Simulation summary

Crystal	Symmetry	Theory	Result
TiS2	P42/mnm	MACE-MPA-0 (machine-learned potential)	conventional cell volume (Z = 2) 117.7 Å³; volume per atom 19.62 Å³
Sr3Ca3As4P2	P-62m	DFT (PBEsol)	conventional cell volume (12 atoms) 321.1 Å³; volume per atom 26.76 Å³
CdF2	P42/mnm	r2SCAN meta-GGA	conventional cell volume (6 atoms) 92.47 Å³
2H-WTe2	-	DFT-LDA	conventional cell volume (6 atoms) 143.2 Å³; volume per atom 23.87 Å³
AuI	P42/ncm	r2SCAN meta-GGA	conventional cell volume 277.4 Å³; number of atoms in the cell 8
spinel Cr2ZnSe4	-	optB88-vdW	conventional cell volume 1187 Å³; number of formula units Z 8; volume per atom 21.19 Å³
G-phase Ni16Mg6Ge7	-	r2SCAN meta-GGA	conventional cell volume 1495 Å³; number of formula units Z 4; volume per atom 12.89 Å³
Ni2Ca5Sr3S12	R32	HSE06 hybrid DFT	conventional cell volume (hexagonal axes) 1456 Å³; number of formula units Z 3; volume per atom 22.05 Å³